Simulation summary

At the r2SCAN level, GaNbF6 (R-3, #148) shows a strain at the best match to GaN(0001) that keeps its symmetry of 4.0 %, a smallest cell that fits GaN(0001) within 2% of 158 Å², a strain at the best simple match to GaN(0001) that keeps its symmetry of 4.0 % and a strain at the best simple match to GaN(0001) of 4.0 %.